formula; space group; theory; result
MgCd5Se6; C222, no. 21; PET-OMAD-S (machine-learned potential); "conventional cell volume 667.3 Å³; number of formula units Z 2"
Pt2B; Fm-3m, no. 225; r2SCAN; "conventional cell volume 155.0 Å³; number of atoms in the cell 12; volume per atom 12.92 Å³"
Tl2YSbS4; P2/c, no. 13; r2SCAN; conventional cell volume (Z = 2) 423.7 Å³
MnFePt6; I4/mmm, no. 139; PBEsol; "conventional cell volume (16 atoms) 230.3 Å³; volume per atom 14.39 Å³"